Q: What does SevenNet-l3i5 (machine-learned potential) give for Cd2SiGePSbAs2 (space group #1)?
A: The conventional cell volume is 210.2 Å³ and the number of formula units Z is 1.